Calculated properties

We ran r2SCAN + spin-orbit coupling on orthorhombic Fe14NiRh in Cmmm and found that its μ_orb of Ni (spins ∥ a) is 0.064 Bohr magnetons and its m_orb(Ni) for M ∥ b is 0.059 Bohr magnetons.

We ran r²SCAN on the (101) surface of BiGa2OF7 in Imm2 and found that its specific surface energy is 0.47 J/m^2.

We ran r²SCAN on Y3InGe2 in Pnma and found that its magnetisation μ0M is 0.032 T and its degree of spin polarisation at the Fermi energy is 6 %.

When tetragonal VCrIr2 in P4/mmm is calculated with r²SCAN, the atomic volume is 13.6 Å^3/atom.

We ran r2SCAN+rVV10 on monoclinic BaTeSe2 in P2/m and found that its atomic volume is 30.2 Å^3/atom.

We ran MACE-MPA-0+D3(BJ) (machine-learned potential) on triclinic Y6S3Te2Se4 in P1 and found that its B0 is 28 GPa.

When GaAs3O9 in Cc is calculated with r²SCAN, the ε(0) is 7.3.

When Na5TcO4F2 in Amm2 is calculated with r²SCAN, the me* along a is 3.5 m0, the electron mass parallel to the b-axis is 5.8 m0 and the electron effective mass along c is 5.9 m0.

When AgVOF4 in P21/c is calculated with r2SCAN + spin-orbit coupling, the hole-band spin splitting is 0.00 meV, the valence-band spin-splitting strength αv is 0.00 eV Å, the SOC-induced conduction-band spin splitting is 0.00 meV and the conduction-band spin-splitting coefficient α is 0.00 eV Å.

When ThPaV2O8 in I-4 is calculated with r2SCAN+U, the magnetic moment on the protactinium atom is 0.10 Bohr magnetons.

We ran r²SCAN on monoclinic TlYTe2O8 in C2/c and found that its electric field gradient Vzz at Tl is -2.57 ×10²¹ V/m², its EFG asymmetry (Tl) is 0.36, its electric field gradient Vzz at Y is 3.17 ×10²¹ V/m², its EFG asymmetry (Y) is 0.61, its electric field gradient Vzz at Te is 12.8 ×10²¹ V/m² and its EFG asymmetry (Te) is 0.95.

We ran r2SCAN + spin-orbit coupling on n-type conduction in rhombohedral AgRhSe2 in R-3m (remark: The undoped crystal's own electrons and holes change the coefficient by 10 μV/K or more up to 10¹⁹ per cm³ at 600 K and up to 10²⁰ at 900 K, and the second set's often at heavier doping and lower temperature too. Those values hang on the gap, and on giving electrons and holes the same relaxation time. r2SCAN usually makes a gap too narrow. HSE06 gives these bands a gap of 0.70 eV) and found that its (PF/τ)_max (300 K) is 13 ×10¹⁰ W/(m K² s), its (PF/τ)_max (600 K) is 36 ×10¹⁰ W/(m K² s) and its (PF/τ)_max (900 K) is 68 ×10¹⁰ W/(m K² s).

When hexagonal LuCuSi in P63mc (+3% (0001) biaxial strain) is calculated with r2SCAN+SOC, the electronic DOS in a window of about ±0.2 eV centered on the Fermi energy is 0.133 states/eV per atom, the energy relative to the unstrained structure is 17.57 meV/atom and the average in-plane stress (tensile positive) is 5.626 GPa.

We ran r²SCAN on orthorhombic Sc2RhZn in Pmma and found that its 44 component of the elastic stiffness tensor in Voigt notation is 60.4 GPa, its 55 component of the elastic stiffness tensor in Voigt notation is 35.7 GPa and its 66 component of the elastic stiffness tensor in Voigt notation is 66.0 GPa.

When trigonal Ge3Sn8C in P3m1 is calculated with HSE, the electronic DOS in a window of about ±0.4 eV centered on the Fermi energy is 0.093 states/eV per atom.

We ran r²SCAN on hexagonal Hf3NiCu2Al3 in P-62m and found that its ε2 at 0.5 eV excluding the intraband (Drude) term is 45, its ε2 at 0.75 eV excluding the intraband (Drude) term is 50, its ε2 at 1 eV excluding the intraband (Drude) term is 39, its ε2 at 1.25 eV excluding the intraband (Drude) term is 32, its ε2 at 1.5 eV excluding the intraband (Drude) term is 28 and its ε2 at 2 eV excluding the intraband (Drude) term is 21.

We ran r²SCAN on ZnGeAsP in I212121 and found that its electric field gradient Vzz at Zn is -1.47 ×10²¹ V/m², its EFG asymmetry (Zn) is 0.02, its Zn quadrupolar coupling magnitude is 4.34 MHz, its position of the highest-frequency peak in the zinc NQR spectrum is 1.30 MHz, its electric field gradient Vzz at Ge is -0.60 ×10²¹ V/m² and its EFG asymmetry (Ge) is 0.59.

We ran r²SCAN on Zr4Fe2In5 in P2/m and found that its plasma frequency is 3.08 eV, its r.m.s. Fermi speed is 4.08 ×10⁵ m/s, its bulk resistivity × electron mean free path is 23.0 ×10⁻¹⁶ Ω m², its ωp,min is 2.17 eV, its max. plasma freq. is 4.09 eV and its resistivity × MFP along the best axis is 14.1 ×10⁻¹⁶ Ω m².

When triclinic Sr4Ru4O11 in P1 (T = 300 K) is calculated with r²SCAN, the median free path of the heat carriers is 2.4 nm, the median vg (heat carriers) is 2.5 km/s and the median lifetime of heat-carrying phonons is 1.4 ps.

When cubic Rb2AgInF6 in Fm-3m is calculated with r²SCAN, the average QTAIM charge of Rb is 0.92 e, the average QTAIM charge of Ag is 0.81 e, the average QTAIM charge of In is 2.16 e and the average QTAIM charge of F is -0.80 e.

When orthorhombic RbK5O2Cl2 in Amm2 is calculated with r2SCAN+rVV10 shifted to the HSE06 gap, the n∞ is 1.61, the electronic contribution to the dielectric constant is 2.59, the index of refraction at 589 nm is 1.67, the long-wavelength Δn is 0.018, the birefringence Δn at 589 nm is 0.030 and the lowest photon energy with direct absorption coefficient α_dir ≥ 1 μm⁻¹ is 2.42 eV.

We ran r2SCAN+U shifted to the HSE06 gap on monoclinic NiFe(PO4)2 in P21/m and found that its n∞ is 2.39, its electronic contribution to the dielectric constant is 5.70, its index of refraction at 589 nm is 1.71, its long-wavelength Δn is 0.715, its birefringence Δn at 589 nm is 1.139 and its lowest photon energy with direct absorption coefficient α_dir ≥ 1 μm⁻¹ is 1.47 eV.

We ran PBEsol on HSE06 bands on electrons in zinc-blende GaP in F-43m (remark: The power factor isn't converged with the carriers' mesh of wavevectors) and found that its μ_drift (300 K) is 340 cm²/Vs, its weighted mobility μw at 300 K is 540 cm²/Vs, its diffusion coefficient D at 300 K is 8.8 cm²/s, its carrier momentum relaxation time τm at T = 300 K is 67 fs, its acoustic-mode share of the electrical resistance to the nearest 5 per cent is 55 and its conductivity effective mass at 300 K is 0.35 m0.

When a Sb dopant on a Se site in monoclinic BaAsSe3 in P21/c (site 4e, (x, y, z) = (0.36, 0.5, 0.27), μ limit with the lowest defect E_form) is calculated with r2SCAN+rVV10 with HSE06 band edges (remark: further charges may be stable), the defect formation energy of the +1 charge state for EF at the valence band edge is 1.54 eV, the defect formation energy of the 0 charge state for EF at the valence band edge is 2.20 eV and the defect formation energy of the -1 charge state for EF at the valence band edge is 3.44 eV.

We ran r²SCAN on tetragonal Zr4Fe3Ru in P4/mmm and found that its Zr 4d orbital occupancy per atom is 3.1, its zirconium 4d band centre (filled states only, Fermi level at zero) is -2.27 eV, its Fe 3d orbital occupancy per atom is 6.9, its iron 3d band centre (filled states only, Fermi level at zero) is -1.58 eV, its Ru 4d orbital occupancy per atom is 7.4 and its ruthenium 4d band centre (filled states only, Fermi level at zero) is -2.62 eV.

We ran r²SCAN on tetragonal Sc3Mg12Zr in P4/mmm and found that its atomic volume is 22.6 Å^3/atom.

When In2TaCl6 in I4/mmm is calculated with r2SCAN+rVV10, the formation energy relative to the convex hull is 46 meV/atom, the cohesive energy (E_coh) is 3.74 eV atom⁻¹, the crystallographic density Dx is 4.37 g/cm3 and the formation energy E_f calculated with spin–orbit coupling (SOC) is -1.343 eV atom⁻¹.

We ran r2SCAN+U on RbVF3 in Pm-3m and found that its largest magnetic moment from the spin density integrated over an atomic sphere is 2.28 Bohr magnetons.

We ran r2SCAN+U on BiNiIrO6 in P42nm (at 600 K) and found that its lattice thermal conductivity along the a axis is 5.0 W/(m K), its lattice contribution to the b-axis thermal conductivity is 5.0 W/(m K) and its c-axis lattice thermal conductivity is 5.5 W/(m K).

When an YIr2/ZnO(0001) Schottky junction is calculated with r2SCAN with HSE06 band edges (remark: this method failed its lab check), the Schottky barrier Φn is 0.49 eV and the Schottky barrier Φp is 2.01 eV.

We ran r²SCAN on triclinic AgTiF6 in P-1 and found that its me* (35° from c*) is 10 m0 and its electron m* at 21° relative to the a axis is 14 m0.

When PbMn2S6 in P-31m is calculated with PBEsol+DMFT (remark: not the ground state), the maximum long-time d-shell magnetic moment in the paramagnetic phase is 2.539 Bohr magnetons and the largest unscreened (instantaneous) d-shell local moment is 2.948 Bohr magnetons.